DFT results

crystal; symmetry; functional; bulk modulus B [GPa]; lab value
triclinic C₄H₁₄F₄N₂O₂V; P-1; r²SCAN+rVV10; 32; -
wolframite InTaO4; P2/c; PET-MAD, Reuss's bound at 300 K, on a structure that the potential relaxed and DFT didn't; 180; bulk modulus = 179 GPa (wolframite)
tetragonal Zr₂TiGa; P4/mmm; PBEsol; 113; -
rhombohedral Ba₂PtGa; R3m; r²SCAN+rVV10; 16; -
rhombohedral Ti₂S₃ (titanium(III) sulfide); R-3c; r2SCAN; 102; -
C14 TiCr₂; P6₃/mmc; rVV10; 199; bulk modulus = 159 GPa (C14)
Sr3Zr2O7; I4/mmm; r2SCAN; 140; -
monoclinic Mn₁₁Fe(PO₄)₁₂; Pm; r²SCAN+U; 50; -